Calculated properties

Within DFT-HSE06, a barium vacancy (V_Ba) in BaSb2Se4 (P2_1/c, no. 14) (site 4e at 0.16 0.19 0.11) is found to have a transition level above valence band (+2/0) of 0.13 eV, a transition level below conduction band (+2/0) of 1.51 eV, a transition level above valence band (0/-2) of 0.45 eV and a transition level below conduction band (0/-2) of 1.20 eV.
Substitutional magnesium on the gallium site (Mg_Ga) in Ga2O7Si2 (P2_1/c, no. 14) was studied in DFT-HSE06 (remark: further charges may be stable), where its transition level above valence band (0/-1) equals 1.40 eV and its transition level below conduction band (0/-1) equals 4.43 eV.
Substitutional aluminum on the silicon site (Al_Si) in La2O7Si2 (C2/m, no. 12) was studied in r2SCAN with HSE06 band edges, where its transition level above valence band (+1/0) equals 0.22 eV, its transition level below conduction band (+1/0) equals 6.00 eV, its transition level above valence band (0/-1) equals 1.02 eV and its transition level below conduction band (0/-1) equals 5.20 eV.
An interstitial fluorine atom (F_i) in glassy SiN1.333 (mean over sites) was studied in DFT-HSE06 (remark: this method failed its lab check in oxides; a learned potential made the glass; the carrier often lies away from the defect), where its transition level above valence band (0/-1) equals 0.60 eV and its transition level below conduction band (0/-1) equals 3.61 eV.
Within DFT-HSE06, substitutional iron on the strontium site (Fe_Sr) in B1 SrTe is found to have a transition level above valence band (+1/0) of 0.08 eV, a transition level below conduction band (+1/0) of 2.36 eV, a transition level above valence band (0/-1) of 1.93 eV and a transition level below conduction band (0/-1) of 0.52 eV.
A carbon vacancy (V_C) in 24R-CSi (R3m, no. 160) (site 3a at 0 0 0.24) was studied in r2SCAN with HSE06 band edges, where its transition level above valence band (+2/+1) equals 1.49 eV, its transition level below conduction band (+2/+1) equals 1.12 eV, its transition level above valence band (+1/0) equals 1.80 eV and its transition level below conduction band (+1/0) equals 0.81 eV.
Rh vacancy in Hf2RhIrAs2 (Pm) (site 1a at 0.19 0 0.56) was studied in DFT-HSE06, where its transition level above valence band (+1/0) equals 0.56 eV and its transition level below conduction band (+1/0) equals 0.00 eV.
Within r2SCAN with HSE06 band edges, substitutional titanium on the tantalum site (Ti_Ta) in Bi3O7Ta (P-1, no. 2) (site 1a at 0 0 0) is found to have a transition level above valence band (-1/-2) of 3.25 eV and a transition level below conduction band (-1/-2) of 0.48 eV.
Within DFT-HSE06, substitutional carbon on the oxygen site (C_O) in C-type O3Y2 (remark: further charges may be stable) is found to have a transition level above valence band (0/-1) of 3.44 eV, a transition level below conduction band (0/-1) of 2.21 eV, a transition level above valence band (-1/-2) of 4.17 eV and a transition level below conduction band (-1/-2) of 1.48 eV.
Within r2SCAN+rVV10 with HSE06 band edges, a phosphorus antisite on the zinc site (P_Zn) in ordered RbZnAs0.5P0.5 (P-6m2, no. 187) (site 1c at 1/3 2/3 0) (remark: further charges may be stable) is found to have a transition level above valence band (+1/0) of 0.44 eV, a transition level below conduction band (+1/0) of 0.74 eV, a transition level above valence band (0/-1) of 0.92 eV and a transition level below conduction band (0/-1) of 0.26 eV.
A selenium vacancy (V_Se) in AgBaLaSSe2 (Cmcm, no. 63) was studied in DFT-HSE06 (remark: further charges may be stable), where its transition level above valence band (+2/+1) equals 1.22 eV, its transition level below conduction band (+2/+1) equals 1.09 eV, its transition level above valence band (+1/0) equals 1.60 eV and its transition level below conduction band (+1/0) equals 0.71 eV.
Within r2SCAN+rVV10 with HSE06 band edges, an interstitial hydrogen atom (H_i) in Hg2MgSe3 (Imm2, no. 44) is found to have a transition level above valence band (+1/0) of 0.96 eV and a transition level below conduction band (+1/0) of 0.01 eV.